Compound; Space group; Method; Result
LiFe2RuO6; R3; r²SCAN+rVV10; "unit cell volume (hexagonal axes) 299.1 Å³; number of atoms in the cell 30; volume per atom 9.970 Å³"
Sc3AuGa3Ge2; P-62m; r2SCAN; "unit cell volume (9 atoms) 162.2 Å³; volume per atom 18.03 Å³"